GaB5N3Sb3 (No. 187) | rev-vdW-DF2 | unit cell volume (12 atoms) 185.9 Å³
ZrSn2GeO8 (No. 82) | rigid-ion Morse (force field) | unit cell volume 263.6 Å³ | number of atoms in the cell 24 | volume per atom 10.98 Å³
YAg2Sb (No. 194) | r2SCAN | unit cell volume 179.8 Å³ | number of atoms in the cell 8
LaCoGe3 (I4mm) | PBE+D3 | unit cell volume (10 atoms) 182.5 Å³
TaOsRh2 (No. 12) | PET-OMAD-S (machine-learned potential) | unit cell volume (Z = 2) 114.6 Å³
HgZnSSe (P3m1) | LDA | unit cell volume 91.48 Å³ | number of formula units Z 1
Mg3Hg4STe6 (No. 160) | MACE-MPA-0 (machine-learned potential) | unit cell volume (hexagonal axes) 1449 Å³ | number of formula units Z 3
ZrW2O7 (No. 14) | r²SCAN+rVV10 | unit cell volume (80 atoms) 904.0 Å³ | volume per atom 11.30 Å³
HfZr3SiC2 (No. 63) | PBEsol | unit cell volume (Z = 4) 436.5 Å³
V2MoMn (F-43m) | HSE06 | unit cell volume (Z = 4) 204.6 Å³ | volume per atom 12.79 Å³
lanthanum hexaboride (LaB6) (No. 221) | BLYP | unit cell volume 73.38 Å³ | number of formula units Z 1 | volume per atom 10.48 Å³
Cs2PdSe2 (No. 71) | r²SCAN+rVV10 | unit cell volume (10 atoms) 317.0 Å³
TcCCl7 (Cc) | r²SCAN+rVV10 | unit cell volume 1732 Å³ | number of atoms in the cell 72
Na2Li4InSb (No. 166) | PBEsol | unit cell volume (hexagonal axes, 24 atoms) 484.6 Å³
Ag2ZnGeS4 (I-42m) | LDA | unit cell volume 324.0 Å³ | number of formula units Z 2
cesium triiodogermanate (CsGeI3) (No. 62) | r2SCAN | unit cell volume 843.1 Å³ | number of atoms in the cell 20 | volume per atom 42.15 Å³
RaCu2S2 (I4/mmm) | r2SCAN | unit cell volume (10 atoms) 199.5 Å³
RuPb2TaO6 (No. 225) | PBE | unit cell volume 523.9 Å³ | number of atoms in the cell 40 | volume per atom 13.10 Å³
HfNb2Si2C5 (No. 160) | optPBE-vdW | unit cell volume (hexagonal axes, Z = 3) 397.7 Å³
U3Ir4Ge4 (No. 71) | r2SCAN | unit cell volume (Z = 2) 418.2 Å³
Ru7Al (Fm-3m) | optB88-vdW | unit cell volume 443.2 Å³ | number of atoms in the cell 32
NiGa2ZrN4 (No. 31) | r2SCAN | unit cell volume (16 atoms) 196.2 Å³
LaAu2Li2 (No. 139) | PBEsol | unit cell volume 205.4 Å³ | number of formula units Z 2
V2W5 (No. 12) | PBEsol | unit cell volume (Z = 2) 208.0 Å³